Mn3Si (Fm-3m) by r²SCAN => real part of the dielectric function at 633 nm 13, imaginary part of the relative permittivity at 633 nm 13
La3AgAl3Ge2 (P31m), neutral Ge-on-Al antisite, 27-atom cell, from the pure elements by r2SCAN+D3(BJ)-ATM+SOC (remark: doubtful: it includes the strain energy of another functional's geometry) => defect formation enthalpy ΔH$_f$ -0.1 eV
TaMoS2Te2 (P3m1), As substituting for S (site 2 of 4), 1 in 12 by HSE06 => total magnetic moment per cell 4.904 Bohr magnetons, maximum local spin moment 0.446 Bohr magnetons
SnTl$_6$Br$_8$ (R$\bar{3}$) by r2SCAN+rVV10 => atomic volume 35 Å³ per atom
K$_{3}$ZnBr$_{5}$ (I4/mcm) by r2SCAN+rVV10 => ΔE$_{hull}$ 7 meV/atom, cohesive energy 2.99 eV/atom, density 3.46 g/cm3
MnTl$_2$TeO$_6$ (P$\bar{3}$1c) by r2SCAN+U+rVV10 => ΔE$_{hull}$ 0.0 meV/atom, density 7.03 g/cm3, DFT+SOC formation energy -1.312 eV/atom
melt-quenched amorphous Si$_{29.6}$Ba$_{11.5}$O$_{35.3}$N$_{23.6}$ by r2SCAN+rVV10 (remark: a learned potential made the glass; this method failed its lab check; its conductivities tend to be low) => Allen-Feldman thermal conductivity at 100 K 0.334 W/mK, Allen-Feldman thermal conductivity at 150 K 0.469 W/mK, Allen-Feldman thermal conductivity at 200 K 0.566 W/mK, Allen-Feldman thermal conductivity at 250 K 0.637 W/mK, Allen-Feldman thermal conductivity at 400 K 0.761 W/mK, Allen-Feldman thermal conductivity at 500 K 0.805 W/mK
NbLuSe$_4$ (P2/c) by BEEF-vdW => formation enthalpy -1.0 eV/atom
Al$_{17}$O$_{21}$N$_3$ (P1), Al-on-N antisite defect, Wyckoff position 1a (0.48, 0.24, 0.51) by DD-RSH-CAM (remark: further charges may be stable) => (+4/+3) transition level above the valence band 0.22 eV, (+4/+3) transition level below the conduction band 7.31 eV, (+3/0) transition level above the valence band 6.16 eV, (+3/0) transition level below the conduction band 1.38 eV, (0/-1) acceptor level above the valence band 6.27 eV, (0/-1) acceptor level below the conduction band 1.27 eV
PbGe$_3$ (R$\bar{3}$m), in the unit cell of SnGe$_3$ by SOGGA => density of states within about 0.2 eV of the Fermi energy 0.126 states/eV per atom
GaAu$_3$Ba$_2$ (Pmm2) by r²SCAN => number of electrons in occupied 5p states per Ba atom 6.0, E$_F$-referenced center of mass of the occupied Ba 5p partial DOS -13.91 eV, number of electrons in occupied 5d states per Au atom 9.8, E$_F$-referenced center of mass of the occupied Au 5d partial DOS -4.61 eV, number of electrons in occupied 4s states per Ga atom 1.6, E$_F$-referenced center of mass of the occupied Ga 4s partial DOS -6.18 eV
Tl3NbO4 (P63) by r2SCANh => calculated band gap 3.7 eV